Y4Pd2InGe4 in C2/m, monoclinic by r²SCAN => L* (CIELAB colour) 77, a* coordinate in CIELAB color space 0.00, b* coordinate in CIELAB colour space 3, C*_ab 3
hafnium disulfide, nanosheet by GGA-PBEsol => EA 5.2 eV
BaAgCuSiSe4(211) surface in I-4, tetragonal by r²SCAN => E_surf 0.4 J m⁻²
Pt2PdGe in Fmmm by r²SCAN => bare intraband plasma frequency ħω_p 2.04 eV, lowest principal unscreened plasma frequency 1.99 eV, first (lowest) plasmon energy 21.77 eV, −ε_1/ε_2 at 633 nm 0.02, α_s (opaque sample) 40 %, T_lum (film thickness 10 nm) 16 %
Rb2Y2TiSe6 in C2/m, monoclinic by r2SCAN+rVV10 shifted to the HSE06 gap => calculated absorption onset relative to the band gap 0.28 eV, threshold energy for direct absorption of 10 per micrometer 2.10 eV, α_direct at λ = 589 nm 10 per μm, theoretical maximum power conversion efficiency of a 0.5 μm thick solar cell from direct absorption 19.9 %
SrZnCo(PO4)2 in P-1 by r2SCAN+U => 44 component of the elastic stiffness tensor in Voigt notation 53.1 GPa, 55 component of the elastic stiffness tensor in Voigt notation 45.3 GPa, 66 component of the elastic stiffness tensor in Voigt notation 48.8 GPa, 14 component of the elastic stiffness tensor in Voigt notation 9.9 GPa, 15 component of the elastic stiffness tensor in Voigt notation 16.4 GPa, 16 component of the elastic stiffness tensor in Voigt notation 6.8 GPa
B96CO15 in R3m, rhombohedral by r²SCAN => total magnetic moment per atom 0.0 μB/atom
SrHgNb2O7 in Imma, orthorhombic by HSE => calculated min. direct gap 4.27 eV, D_calc 6.65 g/cm3, decomposition energy ΔE_d (compound minus competing phases) 4 meV per atom